Computed values

- orthorhombic V2W2CN3 in Cmmm, no. 65: PET-OMat-S (machine-learned potential) (remark: without LO-TO splitting) highest optical phonon frequency at Γ 804 cm-1
- junction between Al0.125Ga0.875As0.8125Sb0.1875 and In0.4375Al0.5625As, coherently strained to (001)-oriented GaAs: HSE06 + SOC CBO (second layer − the first layer) 0.0586 eV, VBO (first layer − the second layer) 0.409 eV, calculated band gap of the first layer 1.20 eV, calculated band gap of the second layer 1.67 eV
- monoclinic RhGe2 in C2/m, no. 12: DFT (r2SCAN) elastic constant C11 282 GPa, elastic constant C12 110 GPa, elastic constant C13 79.7 GPa, elastic constant C22 170 GPa, elastic constant C23 106 GPa, elastic constant C33 230 GPa
- tetragonal AgAsSe2 in P4mm, no. 99: DFT (r2SCAN) (remark: has imaginary modes) most negative vibrational frequency of the lattice -114 cm-1
- Lu2Os2Si2C in C2/m: DFT (r2SCAN) imaginary dielectric function ε2 (interband only) at 3 eV 15, imaginary dielectric function ε2 (interband only) at 5 eV 11
- trigonal Pt4NbSe8Te2 in P3m1, no. 156, pressure: 1 GPa: rVV10 atomic volume 22.7 A^3/atom
- tetragonal La2AsPO8 in I-4, no. 82: HSE06+BSE (remark: doubtful) binding energy of the first direct exciton 1.038 eV, EX (lowest bright state) 5.578 eV, RI at 589 nm (incl. excitons) 1.931
- tetragonal AuPt2HfLi2 in P4/mmm, no. 123: DFT (r2SCAN) formation energy ΔEcp relative to the most competing phases 9 meV per atom, density of states at the Fermi energy 0.21 per eV per atom
- tetragonal ordered In0.5Ga0.25Al0.25Sb in P-4m2, no. 115: DFT (PBEsol) atomic volume 31.7 A^3/atom
- RbLaNb2O7 in Imma: DFT (r2SCAN) energy above hull (E_hull) 11 meV per atom, cohesive energy (E_coh) 6.50 eV atom⁻¹, mass per unit volume 5.16 g/cc
- α-UO3 in P-3m1, no. 164: DFT (r2SCAN) net magnetization 0.00 μB/atom
- CsSrSmBr6 in P-31c: hybrid DFT (HSE06) (remark: 4f levels left out) calculated lowest direct bandgap 5.81 eV
- Ba2FeTaO6 in Fm-3m: hybrid DFT (HSE06) (remark: not the ground state) largest local magnetic moment (spin contribution) 4.214 μ_B
- Ta2O5-TiO2-PbO glass (33.3 mol% Ta2O5 and 20 mol% PbO, balance TiO2): r²SCAN+rVV10 (remark: a learned potential made the glass) dens. 6.75 g/cc
- orthorhombic IrGeP in Pmn21, no. 31, n-type carriers: HSE06 + SOC thermoelectric power (TEP) at 600 K with doping of 1e+18 per cubic centimetre -310 μV K⁻¹, thermoelectric power (TEP) at 600 K with doping of 1e+19 per cubic centimetre -396 μV K⁻¹, thermoelectric power (TEP) at 600 K with doping of 1e+20 per cubic centimetre -216 μV K⁻¹, thermoelectric power (TEP) at 600 K with doping of 1e+21 per cubic centimetre -72 μV K⁻¹
- Sr2Cu2Sn in Immm: DFT (r2SCAN) G 25.4 GPa, Young's modulus E 64.8 GPa, negative ratio of transverse to axial strain 0.27, mass per unit volume 5.62 g/cc, incompressibility K 47.6 GPa, universal anisotropy 0.31